Q: What does G0W0+BSE give for MgZnO2 (P4/mmm) (3 + 3 superlattice)?
A: The refractive index at 589 nm with excitons is 1.904.

Task: estimate the HSE06+BSE result for thortveitite-type indium disilicate.
Answer: refractive index at 589 nm with excitons 1.862

Task: estimate the HSE06+BSE result for La2CaSnO6 (R-3) (on the lattice of La2PbSnO6).
Answer: refractive index at 589 nm with excitons 2.058

Q: What does HSE06+BSE give for MgI2 (R-3m)?
A: The refractive index at 589 nm with excitons is 2.311.